First-principles data

compound  symmetry  method  remark  result
InGaAl8As8Sb2  C2  PET-OMAD-S (machine-learned potential)  -  unit cell volume (40 atoms) 979.1 Å³
CsPdBr3  C2/c  DFT (r2SCAN)  -  cell volume (Z = 4) 707.2 Å³
cubic Au$_{2}$MnAl  Fm-3m  DFT (r2SCAN)  -  unit cell volume (Z = 4) 257.9 Å³
SrCaSc2O5  P4/mmm  DFT (r2SCAN)  -  volume of the unit cell (Z = 1) 123.5 Å³
trigonal SrCdCu$_{2}$As$_{2}$  P-3m1  hybrid DFT (HSE06)  -  unit cell volume (Z = 1) 119.1 Å³; volume per atom 19.86 Å³
tetragonal Cu$_{3}$AlTe$_{4}$  I-42m  PET-OMat-S (machine-learned potential)  -  unit cell volume (Z = 2) 426.4 Å³
BiMnSe2Br  R-3m  r2SCAN+rVV10  -  volume of the unit cell (hexagonal axes) 803.1 Å³; number of atoms in the cell 30
monoclinic CsF$_{4}$  P2$_{1}$/c  DFT (r2SCAN)  -  cell volume V (20 atoms) 407.4 Å³
cubic MnCuZn$_{6}$  Fm-3m  DFT (r2SCAN)  not the ground state  cell volume V 434.5 Å³; number of atoms in the cell 32
monoclinic AlBr$_{2}$I  C2/m  r2SCAN+D3(BJ)  -  unit cell volume (16 atoms) 477.6 Å³; volume per atom 29.85 Å³
tetragonal Hf$_{3}$Mn$_{2}$Ag  P4/mmm  DFT-PBEsol  -  volume of the conventional unit cell 98.83 Å³; number of formula units Z 1
monoclinic Ga$_{6}$N$_{5}$P  Cm  DFT-PBE  -  volume of the unit cell (Z = 2) 314.1 Å³
rhombohedral PrAlO$_{3}$  -  vdW-DF3-opt2  -  unit cell volume (hexagonal axes) 323.1 Å³; number of atoms in the cell 30; volume per atom 10.77 Å³
cubic CO$_{2}$  Pa-3  r2SCAN+D4  -  volume of the conventional unit cell 160.3 Å³; number of atoms in the cell 12
monoclinic Hf$_{2}$ZrO  Cc  HISS  -  cell volume 278.6 Å³; number of formula units Z 4; volume per atom 17.41 Å³
rhombohedral MgSc$_{2}$O  R-3m  SevenNet-l3i5 (machine-learned potential)  -  unit cell volume (hexagonal axes) 207.4 Å³; number of atoms in the cell 12
B1 InN  -  SCAN  -  volume of the unit cell 100.0 Å³; number of atoms in the cell 8
orthorhombic V$_{2}$WFe$_{4}$Ga  Pmmm  DFT-PBEsol  -  unit-cell volume (8 atoms) 94.90 Å³
trigonal HfV$_{2}$Si$_{3}$C$_{6}$  P31m  MACE-MPA-0 (machine-learned potential)  -  unit cell volume (12 atoms) 139.1 Å³
Mn3FeSn2F12  C2  DFT-PBEsol  -  cell volume V (36 atoms) 530.6 Å³
monoclinic P$_{4}$S$_{3}$I$_{2}$  P2$_{1}$/m  r2SCAN+D4  -  volume of the unit cell (18 atoms) 548.6 Å³; volume per atom 30.48 Å³
Cr3Au7  C2/m  DFT (r2SCAN)  not the ground state  cell volume 340.7 Å³; number of atoms in the cell 20
hexagonal Mn5Si3  P63/mcm  DFT (r2SCAN)  -  cell volume 202.2 Å³; number of atoms in the cell 16
trigonal SrMn$_{2}$F$_{6}$  P-31m  r2SCAN+U  -  conventional cell volume 137.5 Å³; number of formula units Z 1